First-principles data

formula; space group; theory; enthalpy of formation [eV/atom]
Gd2CoZnAs2O2; P-4m2; DFT-r2SCAN; -1.92
CuF3; C2/m, #12; r2SCAN+rVV10; -1.64